Within PET-OMAD-S (machine-learned potential), PtO in P42/mmc is found to have a cell volume of 50.65 Å³ and a number of formula units Z of 2.
B2Al4Sb5As in P3m1 was studied in GGA-PBEsol, where its cell volume (Z = 1) equals 291.5 Å³.